First-principles data

Pb3Ir2S3 [R-3, rhombohedral]
functional: r2SCAN+rVV10
conventional cell volume (hexagonal axes, Z = 12): 2120 Å³

Si6O [P-31c, trigonal]
functional: MACE-MPA-0 (machine-learned potential)
conventional cell volume: 195.9 Å³
number of formula units Z: 2
volume per atom: 13.99 Å³

CdZnO2 [R-3m, rhombohedral]
functional: DFT-PBE
conventional cell volume (hexagonal axes): 142.5 Å³
number of atoms in the cell: 12

Sc2InSn3 [I4_1/amd, tetragonal]
functional: DFT-r2SCAN
conventional cell volume: 557.8 Å³
number of atoms in the cell: 24